{"formula": "InGa3O6", "sg": "#8", "xc": "GGA-PBEsol", "unit-cell volume [Å³]": 229.1, "number of formula units Z": 2}
{"formula": "Rb2NaTiOF5", "sg": "#107", "xc": "r2SCAN meta-GGA", "volume of the conventional unit cell [Å³]": 303.3, "number of atoms in the cell": 20, "volume per atom [Å³]": 15.17}
{"formula": "FeCoCdPb", "sg": "P4mm", "xc": "GGA-PBEsol", "unit cell volume [Å³]": 64.63, "number of formula units Z": 1}
{"formula": "Sb4O2S2TeSe", "sg": "Cm", "xc": "SevenNet-0+D3(BJ) (machine-learned potential)", "volume of the conventional unit cell [Å³]": 462.8, "number of formula units Z": 2}
{"formula": "Mg4CuTl5", "sg": "#83", "xc": "r2SCAN meta-GGA", "unit cell volume [Å³]": 237.3, "number of formula units Z": 1}
{"formula": "SiC", "sg": "#136", "xc": "r2SCAN meta-GGA", "unit cell volume [Å³]": 85.98, "number of formula units Z": 4}
{"formula": "SnGeO4", "sg": "I-4m2", "xc": "HSE06 hybrid DFT", "cell volume V (12 atoms) [Å³]": 143.2}
{"formula": "cubic PbZrO3", "sg": "#221", "xc": "r2SCAN+rVV10", "cell volume V (Z = 1) [Å³]": 71.39, "volume per atom [Å³]": 14.28}